DFT results

Calculations on NiScAlS₄ (space group #13) with HSE06+D3 yield a magnetic moment of 0.00 μ_B/atom. With r²SCAN, we obtain for CuSiF₆ (space group #163) a magnetic moment of 0.12 μ_B/atom. With r2SCAN+rVV10, we obtain for Sc₃Ag₄Zn₂ (space group #66) a magnetic moment of 0.00 μ_B/atom. Calculations on PbZn₂F₆ (space group #162) with r²SCAN yield a magnetic moment of 0.00 μ_B/atom. With r²SCAN, we obtain for K₂ReO₃ (space group #193) a magnetic moment of 0.00 μ_B/atom. With r²SCAN, we obtain for Ca5Cu4S7 (space group P-3m1) a magnetic moment of 0.00 μ_B/atom. With r2SCAN+U, we obtain for Li₂Mo₄O₁₃ (space group #2) a magnetic moment of 0.00 μ_B/atom. Calculations on CuZn₂AlS₄ (space group #82) with r²SCAN yield a magnetic moment of 0.00 μ_B/atom. Calculations on MgGaGeAs₃ (space group #9) with r2SCAN+rVV10 yield a magnetic moment of 0.00 μ_B/atom. Calculations on CrRh₂Pt (space group #12) with r²SCAN yield a magnetic moment of 0.50 μ_B/atom. With r²SCAN, we obtain for Ti₂VPd₉ (space group #123) a magnetic moment of 0.00 μ_B/atom. With r²SCAN, we obtain for TaCoRuIn (space group #216) a magnetic moment of 0.00 μ_B/atom. Calculations on Mo₃N₄ (space group #166) with r²SCAN yield a magnetic moment of 0.00 μ_B/atom. With r²SCAN, we obtain for Sr₂Si₅N₈ (space group #31) a magnetic moment of 0.00 μ_B/atom. Calculations on MgSc₂Zr₄O₁₂ (space group #2) with r²SCAN yield a magnetic moment of 0.00 μ_B/atom. With AM05, we obtain for TiAu₂ (space group #139) a magnetic moment of 0.08 μ_B/atom.